Calculated properties

r²SCAN run on AcCuSbH [P3m1] finished: mh* (ab plane) = 0.16 m_e, mh* (∥ c) = 0.65 m_e
r2SCAN+U+rVV10 run on Pb2VBr6 [R-3] finished: mh* (ab plane) = 5.1 m_e
r2SCAN+rVV10 run on CsN2H5S2O6 [P212121] finished: mh* along b = 4.2 m_e, hole mass along the a-axis = 12 m_e
r²SCAN run on CdLaB5O10 [P21/c] finished: hole effective mass along a* = 8.7 m_e, mh* along b = 11 m_e, mh* (∥ c) = 15 m_e
r²SCAN run on Na4ZrMo4O16 [I41/a] finished: mh* (ab plane) = 14 m_e, mh* (∥ c) = 27 m_e
r2SCAN+rVV10 run on TcCu2KBr8 [P-1] finished: m*h (5° off [10−1]) = 3.0 m_e, hole mass 13° off the (010) normal = 7.8 m_e, m*h (25° off [101]) = 24 m_e
r2SCAN+rVV10 run on U2AgTl2Te6 [C2/m] finished: effective hole mass mh parallel to [101] = 3.2 m_e, m*h (7° off [10−1]) = 4.9 m_e, mh* along b = 5.1 m_e
r2SCAN+U run on La2NiMnO6 (lanthanum nickel manganite) [C2/m] finished: mh* along b = 0.57 m_e, mh* (4° from c) = 0.60 m_e, hole effective mass mh* at 4° from the (100) normal = 6.1 m_e
r²SCAN run on AlBa3F9 [Pnma] finished: mh* along b = 1.2 m_e
r2SCAN+rVV10 run on GaSe2 [P1] finished: effective mass of holes at 5° to the a-axis = 1.2 m_e, hole mass 5° off the (010) normal = 10 m_e, mh* (5° from c) = 19 m_e
r2SCAN+U run on TlCr(SO4)2 [C2/m] finished: hole mass along the a-axis = 3.7 m_e, mh* along b = 5.2 m_e
r2SCAN+rVV10 run on TlPSeS2 [Immm] finished: mh* (∥ c) = 1.1 m_e, hole mass along the a-axis = 1.7 m_e, mh* along b = 2.7 m_e
r²SCAN run on Pt4BaP6 [C2/c] finished: effective mass of holes at 17° to the a-axis = 0.37 m_e, mh* along b = 0.49 m_e, m* of holes at 17° from the normal to (001) = 1.0 m_e
r²SCAN run on AuKCsF6 [Cm] finished: mh* along b = 37 m_e
r²SCAN run on BaAsF5 [P-1] finished: effective mass of holes at 9° to the a-axis = 6.3 m_e, hole mass 8° off the (010) normal = 14 m_e, m* of holes at 6° from the normal to (001) = 22 m_e
r²SCAN run on Ti2Ac2O5S2 [I4/mmm] finished: mh* (ab plane) = 0.48 m_e
r²SCAN run on ReCs5O6 [C2/m] finished: m*h (6° off [101]) = 3.1 m_e, m*h (8° off [10−1]) = 11 m_e, mh* along b = 13 m_e
r2SCAN+rVV10 run on SrSHCl [C2/m] finished: mh* along b = 1.9 m_e, hole mass along the a-axis = 9.4 m_e
r²SCAN run on Am3Mg2Sb3O14 [R-3m] finished: mh* (ab plane) = 2.7 m_e, mh* (∥ c) = 13 m_e
r2SCAN+rVV10 run on Ag5YTe4 [Immm] finished: hole mass along the a-axis = 0.067 m_e, mh* along b = 0.76 m_e, mh* (∥ c) = 1.6 m_e
r²SCAN run on ScBi2CaO6 [R3] finished: mh* (ab plane) = 4.2 m_e, mh* (∥ c) = 6.2 m_e
r²SCAN run on RbLaN4H8 [C2/c] finished: effective mass of holes at 2° to the a-axis = 2.4 m_e, mh* along b = 3.1 m_e, m* of holes at 2° from the normal to (001) = 7.1 m_e
r2SCAN+U run on NbZrFeCaO7 [Cc] finished: mh* along b = 0.98 m_e, effective hole mass mh parallel to [101] = 20 m_e
r2SCAN+rVV10 run on InLiCs2Cl6 [R-3m] finished: mh* (ab plane) = 3.1 m_e, mh* (∥ c) = 7.9 m_e